## thallium titanium oxide (Tl2Ti2O7) [No. 227]
r2SCAN+U+rVV10 results
total spin moment: 0.00 μB per formula unit

## copper magnesium aluminum telluride (CuMgAlTe3) [No. 16]
r2SCAN+rVV10 results
magnetic moment: 0.00 μB/formula unit